DFT results

| compound | space group | functional | field gradient Vzz (Zr) [×10²¹ V/m²] | field gradient's asymmetry (Zr) | quadrupole coupling size (Zr) [MHz] | highest NQR line (Zr) [MHz] |
|---|---|---|---|---|---|---|
| Ca$_3$ZrRh$_4$ | P4/mmm, No. 123 | DFT (r2SCAN) | 2.85 | 0.00 | 12.1 | 3.63 |